Simulation summary

DFT (r2SCAN) predicts that Zn<sub>2</sub>Ir<sub>5</sub>GeB<sub>2</sub> (space group P4/mbm, tetragonal) has an interband ε<sub>2</sub> at 0.5 eV of 38, an interband ε<sub>2</sub> at 0.75 eV of 29, an interband ε<sub>2</sub> at 1 eV of 25, an interband ε<sub>2</sub> at 1.25 eV of 19, an interband ε<sub>2</sub> at 1.5 eV of 17 and an interband ε<sub>2</sub> at 2 eV of 19.
DFT (r2SCAN) gives PtPdRhNb (space group I-4m2, tetragonal) an interband ε<sub>2</sub> at 0.5 eV of 53, an interband ε<sub>2</sub> at 0.75 eV of 40, an interband ε<sub>2</sub> at 1 eV of 31, an interband ε<sub>2</sub> at 1.25 eV of 31, an interband ε<sub>2</sub> at 1.5 eV of 30 and an interband ε<sub>2</sub> at 2 eV of 28.
DFT (r2SCAN) predicts that Zn<sub>8</sub>Pd<sub>4</sub>Sr (space group I4/mmm, tetragonal) has an interband ε<sub>2</sub> at 0.5 eV of 82, an interband ε<sub>2</sub> at 0.75 eV of 42, an interband ε<sub>2</sub> at 1 eV of 28, an interband ε<sub>2</sub> at 1.25 eV of 20, an interband ε<sub>2</sub> at 1.5 eV of 12 and an interband ε<sub>2</sub> at 2 eV of 8.5.
DFT (r2SCAN) gives AlGaHf<sub>4</sub> (space group P4/mcc, tetragonal) an interband ε<sub>2</sub> at 0.5 eV of 54, an interband ε<sub>2</sub> at 0.75 eV of 32, an interband ε<sub>2</sub> at 1 eV of 23, an interband ε<sub>2</sub> at 1.25 eV of 20, an interband ε<sub>2</sub> at 1.5 eV of 15 and an interband ε<sub>2</sub> at 2 eV of 13.
DFT (r2SCAN) predicts that NaInGe (space group F-43m) has an interband ε<sub>2</sub> at 3 eV of 40 and an interband ε<sub>2</sub> at 5 eV of 5.0.
DFT (r2SCAN) predicts that PdMnHf<sub>4</sub> (space group P4/mmm, tetragonal) has an interband ε<sub>2</sub> at 0.5 eV of 65, an interband ε<sub>2</sub> at 0.75 eV of 44, an interband ε<sub>2</sub> at 1 eV of 36, an interband ε<sub>2</sub> at 1.25 eV of 32, an interband ε<sub>2</sub> at 1.5 eV of 24 and an interband ε<sub>2</sub> at 2 eV of 21.
DFT (r2SCAN) gives RhTaP (space group Pnma, orthorhombic) an interband ε<sub>2</sub> at 3 eV of 18 and an interband ε<sub>2</sub> at 5 eV of 10.
DFT (r2SCAN) predicts that V<sub>4</sub>GeC<sub>2</sub> (space group R-3m, rhombohedral) has an interband ε<sub>2</sub> at 0.5 eV of 64, an interband ε<sub>2</sub> at 0.75 eV of 41, an interband ε<sub>2</sub> at 1 eV of 37, an interband ε<sub>2</sub> at 1.25 eV of 34, an interband ε<sub>2</sub> at 1.5 eV of 34 and an interband ε<sub>2</sub> at 2 eV of 29.
DFT (r2SCAN) predicts that Y4RhSe2S (space group P2/m) has an interband ε<sub>2</sub> at 0.5 eV of 45, an interband ε<sub>2</sub> at 0.75 eV of 24, an interband ε<sub>2</sub> at 1 eV of 11, an interband ε<sub>2</sub> at 1.25 eV of 6.0, an interband ε<sub>2</sub> at 1.5 eV of 4.0 and an interband ε<sub>2</sub> at 2 eV of 4.4.
DFT (r2SCAN) gives TiTa2Nb5 (space group I4/mmm) an interband ε<sub>2</sub> at 0.5 eV of 101, an interband ε<sub>2</sub> at 0.75 eV of 36, an interband ε<sub>2</sub> at 1 eV of 20, an interband ε<sub>2</sub> at 1.25 eV of 15, an interband ε<sub>2</sub> at 1.5 eV of 13 and an interband ε<sub>2</sub> at 2 eV of 12.
DFT (r2SCAN) predicts that Nb2C (space group Pnnm) has an interband ε<sub>2</sub> at 0.5 eV of 46, an interband ε<sub>2</sub> at 0.75 eV of 41, an interband ε<sub>2</sub> at 1 eV of 35, an interband ε<sub>2</sub> at 1.25 eV of 30, an interband ε<sub>2</sub> at 1.5 eV of 27 and an interband ε<sub>2</sub> at 2 eV of 20.
DFT (r2SCAN) gives ScLaS<sub>2</sub> (space group R3m, rhombohedral) an interband ε<sub>2</sub> at 0.5 eV of 23, an interband ε<sub>2</sub> at 0.75 eV of 67, an interband ε<sub>2</sub> at 1 eV of 44, an interband ε<sub>2</sub> at 1.25 eV of 22, an interband ε<sub>2</sub> at 1.5 eV of 9.2 and an interband ε<sub>2</sub> at 2 eV of 3.7.
DFT (r2SCAN) gives MgRhCu2 (space group I-4m2) an interband ε<sub>2</sub> at 0.5 eV of 38, an interband ε<sub>2</sub> at 0.75 eV of 24, an interband ε<sub>2</sub> at 1 eV of 23, an interband ε<sub>2</sub> at 1.25 eV of 20, an interband ε<sub>2</sub> at 1.5 eV of 21 and an interband ε<sub>2</sub> at 2 eV of 18.
DFT (r2SCAN) predicts that Sn<sub>4</sub>ZnMg<sub>3</sub>Sr<sub>2</sub> (space group P-4m2, tetragonal) has an interband ε<sub>2</sub> at 0.5 eV of 22, an interband ε<sub>2</sub> at 0.75 eV of 9.6, an interband ε<sub>2</sub> at 1 eV of 7.7, an interband ε<sub>2</sub> at 1.25 eV of 7.2, an interband ε<sub>2</sub> at 1.5 eV of 12 and an interband ε<sub>2</sub> at 2 eV of 18.
DFT (r2SCAN) predicts that Y3SnN (space group Pm-3m) has an interband ε<sub>2</sub> at 0.5 eV of 1.9, an interband ε<sub>2</sub> at 0.75 eV of 0.67, an interband ε<sub>2</sub> at 1 eV of 19, an interband ε<sub>2</sub> at 1.25 eV of 30, an interband ε<sub>2</sub> at 1.5 eV of 19 and an interband ε<sub>2</sub> at 2 eV of 7.5.
DFT (r2SCAN) gives ZnPd<sub>6</sub>Ba<sub>2</sub>P (space group R-3m, rhombohedral) an interband ε<sub>2</sub> at 3 eV of 9.9 and an interband ε<sub>2</sub> at 5 eV of 5.2.